* Ca2GaAl2 (space group C2/m), point defect Li_Ga, 1 in 6: r2SCAN meta-GGA substitution energy 1.32 eV
* Zn3Al2S6 (space group R3): DD-r²SCANH with spin-orbit coupling excess of the least direct gap over the band gap by DD-r2SCANH 0.00 eV
* CoAgSn4 (space group C2/c): r2SCAN meta-GGA electrons per atom (filled shells, Sn 5p) 2.5, band centre from the Fermi level (filled shells, Sn 5p) -3.35 eV
* Cr4PtGa17 (space group F-43m): r2SCAN meta-GGA electrons per atom (filled shells, Ga 4p) 2.0, band centre from the Fermi level (filled shells, Ga 4p) -3.82 eV